Calculated properties

When Rb3Au7 (Cmmm) is calculated with GGA-PBEsol, the theoretical density is 10.12 g cm⁻³ and the total DOS at the Fermi energy is 0.23 per eV per atom.

Experiment gives Mn5O8 (C2/m) a density of 4.85 g/cm³ (monoclinic, 293 K). When Mn5O8 (C2/m) is calculated with r2SCAN+U, the theoretical density is 4.89 g cm⁻³ and the energy above the convex hull of competing phases is -6 meV/atom.

When LiFeIn2O5 (P3m1) is calculated with r2SCAN+U, the theoretical density is 5.98 g cm⁻³ and the energy above the convex hull of competing phases is 68 meV/atom.

We ran r²SCAN on Tl2Sn3Se4 (Cm) and found that its theoretical density is 6.81 g cm⁻³, its energy above the convex hull of competing phases is 32 meV/atom, its cohesive energy is 3.10 eV atom⁻¹ and its total DOS at the Fermi energy is 0.00 per eV per atom.

We ran r2SCAN+U+rVV10 on brownmillerite Sr2Co2O5 (Pnma) and found that its theoretical density is 5.31 g cm⁻³, its energy above the convex hull of competing phases is 36 meV/atom and its total DOS at the Fermi energy is 0.31 per eV per atom.

When Na2MnFeH6 (P-3m1) is calculated with GGA-PBE, the theoretical density is 2.39 g cm⁻³ and the cohesive energy is 2.56 eV atom⁻¹.

We ran r2SCAN+rVV10 on OsSb2Te (P-1) and found that its theoretical density is 9.20 g cm⁻³, its energy above the convex hull of competing phases is -27 meV/atom and its cohesive energy is 4.30 eV atom⁻¹.

We ran r²SCAN on CsRbTe2 (P4/mmm) and found that its theoretical density is 4.50 g cm⁻³, its energy above the convex hull of competing phases is 35 meV/atom and its cohesive energy is 2.51 eV atom⁻¹.

We ran r2SCAN+rVV10 on Sn2TeSe (Pmn2_1) and found that its theoretical density is 6.17 g cm⁻³, its energy above the convex hull of competing phases is 19 meV/atom and its cohesive energy is 3.37 eV atom⁻¹.

When Ti2TcGa (P4/mmm) is calculated with r²SCAN, the theoretical density is 7.17 g cm⁻³, the energy above the convex hull of competing phases is 37 meV/atom, the cohesive energy is 5.20 eV atom⁻¹ and the total DOS at the Fermi energy is 0.27 per eV per atom.

We ran GGA-PBEsol on LiSnAsTe (Pmn2_1) and found that its theoretical density is 4.74 g cm⁻³.

When Hf2CuAl3 (R-3m) is calculated with r²SCAN, the theoretical density is 8.46 g cm⁻³, the energy above the convex hull of competing phases is -44 meV/atom, the cohesive energy is 5.07 eV atom⁻¹ and the total DOS at the Fermi energy is 0.58 per eV per atom.

When Cr2V3Se6 (R3) is calculated with r²SCAN, the theoretical density is 5.72 g cm⁻³, the energy above the convex hull of competing phases is 25 meV/atom and the cohesive energy is 4.23 eV atom⁻¹.

When ZrS2Cl2 (C2/m) is calculated with GGA-PBE, the theoretical density is 2.65 g cm⁻³ and the cohesive energy is 4.46 eV atom⁻¹.

When Na3TlCl4 (Pm-3m) is calculated with r²SCAN, the theoretical density is 3.27 g cm⁻³ and the energy above the convex hull of competing phases is 79 meV/atom.

We ran r2SCAN+rVV10 on Mg2PtO4 (Imma) and found that its theoretical density is 6.65 g cm⁻³ and its cohesive energy is 5.06 eV atom⁻¹.

Experiment gives ICl (β, P21/c) a density of 3.66 g/cm³ (273 K). When ICl (Cmcm) is calculated with r2SCAN+rVV10, the theoretical density is 4.00 g cm⁻³ and the cohesive energy is 1.61 eV atom⁻¹.

When BaPdBi (Pnma) is calculated with r²SCAN, the theoretical density is 8.68 g cm⁻³, the energy above the convex hull of competing phases is 49 meV/atom, the cohesive energy is 3.61 eV atom⁻¹ and the total DOS at the Fermi energy is 0.80 per eV per atom.

When Ta3AsTe3 (P6_3/m) is calculated with r²SCAN, the theoretical density is 9.94 g cm⁻³, the energy above the convex hull of competing phases is 28 meV/atom, the cohesive energy is 5.25 eV atom⁻¹ and the total DOS at the Fermi energy is 0.23 per eV per atom.

We ran r2SCAN+rVV10 on CrOBr2 (Immm) and found that its theoretical density is 4.70 g cm⁻³ and its cohesive energy is 3.64 eV atom⁻¹.

We ran GGA-PBE on BaSr2Mg3Ge3 (P2_1/m) and found that its theoretical density is 4.07 g cm⁻³, its energy above the convex hull of competing phases is 9 meV/atom, its cohesive energy is 2.85 eV atom⁻¹ and its total DOS at the Fermi energy is 0.025 per eV per atom.

In the lab, CsHF2 (I4/mcm) shows a density of 3.86 g/cm³ (tetragonal, 298 K) and a = 6.14, c = 7.84 Å (α, 313 K). When alpha-CsHF2 (I4/mcm) is calculated with r²SCAN, the theoretical density is 3.925 g cm⁻³, the average nearest-neighbor distance ⟨d_NN⟩ is 1.627 Å, the lattice parameter along the a axis is 6.106 Å, the c is 7.803 Å and the average distance between Cs and its 8 nearest neighbours is 3.082 Å.

When RbW2OF5 (F222) is calculated with r2SCAN+rVV10, the theoretical density is 7.22 g cm⁻³ and the cohesive energy is 5.03 eV atom⁻¹.

When CaYPd4Au2 (P4/mmm) is calculated with r²SCAN, the theoretical density is 11.14 g cm⁻³, the cohesive energy is 4.46 eV atom⁻¹ and the total DOS at the Fermi energy is 0.169 per eV per atom.

We ran r²SCAN on Er4YAl15 (R-3m) and found that its theoretical density is 5.14 g cm⁻³, its energy above the convex hull of competing phases is 2 meV/atom and its total DOS at the Fermi energy is 0.28 per eV per atom.

When ThIr2Si2 (I4/mmm) is calculated with r²SCAN, the theoretical density is 13.03 g cm⁻³, the energy above the convex hull of competing phases is 37 meV/atom, the cohesive energy is 7.03 eV atom⁻¹ and the total DOS at the Fermi energy is 0.35 per eV per atom.

We ran r²SCAN on BaIr2Si (P4mm) and found that its theoretical density is 10.02 g cm⁻³, its cohesive energy is 5.52 eV atom⁻¹ and its total DOS at the Fermi energy is 0.81 per eV per atom.

Experiment gives RbIO4 (tetragonal H0_4, I41/a) a density of 3.918 g/cm³. When RbIO4 (rubidium metaperiodate) (I4_1/amd) is calculated with r²SCAN, the theoretical density is 3.47 g cm⁻³, the energy above the convex hull of competing phases is 137 meV/atom and the cohesive energy is 2.93 eV atom⁻¹.

When Li7Zn10Al3 (R3) is calculated with r²SCAN, the theoretical density is 4.63 g cm⁻³, the cohesive energy is 1.94 eV atom⁻¹ and the total DOS at the Fermi energy is 0.31 per eV per atom.

When Mn(BF4)F (C2/c) is calculated with r2SCAN+U, the theoretical density is 2.72 g cm⁻³.

When B2 ZrRu (Pm-3m) is calculated with r²SCAN, the theoretical density is 9.22 g cm⁻³, the energy above the convex hull of competing phases is -224 meV/atom and the total DOS at the Fermi energy is 0.24 per eV per atom.

We ran GGA-PBE on Fe2W2O9 (I4/m) and found that its theoretical density is 3.51 g cm⁻³, its energy above the convex hull of competing phases is 33 meV/atom and its cohesive energy is 6.00 eV atom⁻¹.